Simulation summary

With r2SCAN meta-GGA, we obtain for Ti₃TaNb₂W₃Al₃ [Imm2] an energy of mixing from TiNbWAl and TiTaWAl in the F-43m structure of -0.137 meV/atom.